Li2VMo3N6 in P6_3/mcm, #193, element: N, hole: whole by r2SCAN, with a whole hole (remark: may be 1 to 2 eV off in a magnet with no gap) -> first inflection of the N K edge with a whole hole 398.2 eV, first peak of the N K edge with a whole hole 398.8 eV, tallest peak of the N K edge with a whole hole 398.8 eV